Simulation summary

compound	space group	case	method	remark	E_form [eV atom⁻¹]
Ru2SnSe4	P1	-	r²SCAN+rVV10	-	-0.32
Be4HgS3Se2	Imm2	-	DFT (r2SCAN)	-	-0.86
IrCoTa	Pmma	SL with (m, n) = (2, 2)	DFT (r2SCAN)	-	-0.38
Ag5InSb	P4/mmm	-	DFT (r2SCAN)	-	0.05
Nb4Ta4VHf	P-1	-	DFT (PBEsol)	-	0.05
Sr23SiO24	Pm	-	DFT (r2SCAN)	-	-2.90
ordered Na0.8Li0.2Br	R-3m	-	r²SCAN+rVV10	-	-1.78
Cr5Hf3	Cmmm	-	PET-OMat-S (machine-learned potential)	-	0.20
Zr2B	R3m	-	vdW-DF3-opt1	doubtful: it includes the strain energy of another functional's geometry	-0.47
Al3Ru6Nb2Ti	Immm	-	DFT (r2SCAN)	-	-0.79
Ba3Si2N4	Imma	-	DFT (r2SCAN)	-	-1.14
FeLaSi	P4/nmm	nonmagnetic calculation	DFT (r2SCAN)	-	-0.43
CoCa2O4	Immm	-	r²SCAN+U	-	-2.29
ZnSr3O4	Cmmm	-	DFT (PBEsol)	-	-2.33
Zn2SrTe3	P-3m1	-	hybrid DFT (HSE06)	doubtful: it includes the strain energy of another functional's geometry	-0.73
ordered Na0.25Li0.75NiF3	Im-3	-	r²SCAN+U	-	-2.62
Ga3AuCa2	Cm	-	BEEF-vdW	doubtful: it includes the strain energy of another functional's geometry	-0.58
Zn6S3Se2Te	P3m1	-	hybrid DFT (HSE06)	-	-0.82
RuPt	I41/amd	-	PET-OMat-S (machine-learned potential)	-	0.01
Sc2Al	P63/mmc	-	r²SCAN+D3	-	-0.38
ZrGa2O5	Pbam	-	DFT (r2SCAN)	-	-2.59
RuWO4	Cmmm	-	rev-vdW-DF2	doubtful: it includes the strain energy of another functional's geometry	-1.68
half-Heusler BiRhZr	-	-	BLYP	-	-0.68
AuPd2W	P4/mmm	-	DFT (r2SCAN)	-	-0.06
LaBaO2Cl	P4mm	-	DFT (PBEsol)	-	-3.06
ZnNi4Y2As3	P-4m2	-	DFT (r2SCAN)	-	-0.82
Hf6C5Cl	C2/m	-	DFT (r2SCAN)	-	-1.04
NiFe6Ge	C2/m	-	DFT (r2SCAN)	-	-0.02
IrRu5Cr2	Amm2	-	DFT (r2SCAN)	-	-0.03
NaAc5S8	I-4	-	r²SCAN+rVV10	-	-2.45
SnHgBa	P6_3/mmc	-	PBEsol+D3(BJ)	doubtful: it includes the strain energy of another functional's geometry	-0.65
Al2Ga2Y	I4/mmm	-	DFT (r2SCAN)	-	-0.44